VY$_{3}$O$_{6}$ (Cmc2$_{1}$) by r2SCAN+U => unit cell volume 536.0 Å³, number of formula units Z 4
Mg$_{2}$SeI$_{2}$ (R$\bar{3}$m) by HSE06+D3 => unit cell volume (hexagonal axes, Z = 3) 426.9 Å³, volume per atom 28.46 Å³
Hf$_{2}$ZnN$_{2}$S$_{2}$ (R$\bar{3}$m) by rev-vdW-DF2 => cell volume V (hexagonal axes, Z = 3) 310.8 Å³
ZrTaV2Ge2 (P4mm, No. 99) by r2SCAN => cell volume 95.65 Å³, number of atoms in the cell 6, volume per atom 15.94 Å³
Al$_{2}$V$_{6}$NbTa$_{3}$ (R3m) by PBEsol => unit cell volume (hexagonal axes) 532.6 Å³, number of atoms in the cell 36
Eu$_{2}$PbI$_{6}$ (P4$_{2}$/m) by r2SCAN => unit-cell volume 1183 Å³, number of formula units Z 2, volume per atom 65.71 Å³
SnTiSr$_{2}$O$_{6}$ (Fm$\bar{3}$m) by PBE+U => unit cell volume (40 atoms) 529.7 Å³
Cu$_{2}$NiPd (R$\bar{3}$m) by SevenNet-l3i5 (machine-learned potential) => unit cell volume (hexagonal axes, Z = 3) 151.8 Å³
C15 Cr$_{2}$Nb by vdW-DF3-opt1 => cell volume V 325.9 Å³, number of atoms in the cell 24, volume per atom 13.58 Å³
Cd$_{2}$STe (P3m1) by PBE => unit cell volume 124.2 Å³, number of formula units Z 1
Mg2Cu3P (R-3m) by r2SCAN-L => volume of the conventional unit cell (hexagonal axes) 253.0 Å³, number of atoms in the cell 18
ScHfGaGe3 (Amm2) by r2SCAN => conventional cell volume 215.0 Å³, number of atoms in the cell 12, volume per atom 17.92 Å³
MoZrS$_{4}$ (Cm) by PBE+D3(BJ) => conventional cell volume 225.0 Å³, number of formula units Z 2, volume per atom 18.75 Å³
BiScSb$_{2}$Te$_{6}$ (R3m) by r2SCAN+rVV10 => unit cell volume (hexagonal axes, 30 atoms) 979.4 Å³
CoFe (Pm-3m) by AM05 => unit cell volume (2 atoms) 21.78 Å³, volume per atom 10.89 Å³
GeSi$_{7}$ (P$\bar{4}$3m) by r2SCAN => unit cell volume (8 atoms) 163.6 Å³, volume per atom 20.44 Å³
SnCu$_{4}$GeTe$_{6}$ (Cm) by r2SCAN => volume of the unit cell (24 atoms) 666.1 Å³
SrKAs (Pnma) by r2SCAN+rVV10 => cell volume V (12 atoms) 400.4 Å³, volume per atom 33.37 Å³
CmCo$_{2}$ (Fd$\bar{3}$m) by PBEsol (remark: not the ground state) => cell volume (24 atoms) 344.3 Å³, volume per atom 14.35 Å³
AlZnAuTi (F$\bar{4}$3m) by SevenNet-l3i5 (machine-learned potential) => cell volume V (16 atoms) 257.1 Å³
Al$_{3}$CP$_{3}$ON$_{6}$ (P$\bar{6}$) by r2SCAN => unit cell volume (14 atoms) 150.8 Å³, volume per atom 10.77 Å³
cubic barium silicide by vdW-DF3-opt2 => unit cell volume (12 atoms) 303.2 Å³
ZnCdO$_{2}$ (P3m1) by WC => volume of the conventional unit cell 55.68 Å³, number of atoms in the cell 4
NaSmTe2 (R-3m) by r2SCAN => unit cell volume (hexagonal axes) 394.1 Å³, number of formula units Z 3
InP (Cmc21) by AM05 => unit-cell volume (Z = 4) 207.6 Å³, volume per atom 25.95 Å³
alpha-Bi2O3 (P21/c) by r2SCAN => unit cell volume 334.0 Å³, number of formula units Z 4
GaZn$_{2}$PN$_{4}$ (I$\bar{4}$) by MACE-MPA-0 (machine-learned potential) => unit cell volume (16 atoms) 174.6 Å³, volume per atom 10.91 Å³
GeSi$_{2}$N$_{4}$ (Cc) by SevenNet-0+D3(BJ) (machine-learned potential) => conventional cell volume 283.7 Å³, number of formula units Z 4, volume per atom 10.13 Å³
Ga$_{2}$Ni$_{2}$La (I4/mmm) by MACE-MPA-0 (machine-learned potential) => volume of the unit cell 181.3 Å³, number of atoms in the cell 10
Cr$_{5}$TlSe$_{8}$ (C2/m) by HSEsol => unit cell volume (28 atoms) 586.6 Å³
CuLi$_{3}$S$_{2}$ (I$\bar{4}$2d) by HSE06 => unit cell volume (24 atoms) 355.0 Å³
magnesium gallium sulfide (P$\bar{4}$2m) by PET-OMat-S (machine-learned potential) => volume of the unit cell (Z = 1) 157.7 Å³